First-principles data

When cubic perovskite cesium calcium hydride is calculated with r2SCAN+rVV10, the total magnetization is 0.00 μB per formula unit.